Calculated properties

crystal  space group  functional  theoretical bandgap [eV]
TaVSe$_3$  C2/m  HSE  0.60
Cu3AlS4  I-42m  PBEsol+DMFT  0.00